DFT results

Formula & Symmetry & Functional & Magnetic moment per atom [μB/atom] \\
\hline
Li2Cu8Mg2As4S13 & I222 & r²SCAN & 0.00 \\